| Compound | Symmetry | Functional | Result |
|---|---|---|---|
| TeAsI | P2_1/m | MACE-MPA-0+D3(BJ) (machine-learned potential) | volume of the unit cell (Z = 2) 192.2 Å³ |
| TaRuFeIn | F-43m | r2SCAN+rVV10 | volume of the conventional unit cell (Z = 4) 239.9 Å³ |
| Pt2Te | P6_3/mmc | DFT-r2SCAN | unit cell volume (6 atoms) 117.4 Å³; volume per atom 19.57 Å³ |
| AuSn2Sb | R3m | DFT-r2SCAN | unit cell volume (hexagonal axes, 12 atoms) 317.5 Å³ |